| Formula | Space group | Theory | Calculated VBM–CBM gap [eV] |
|---|---|---|---|
| Hf3TiN4 | P4/mmm, no. 123 | hybrid DFT (HSE06) | 0.00 |
| Ga3P2As | P3m1, no. 156 | PBE0 | 2.73 |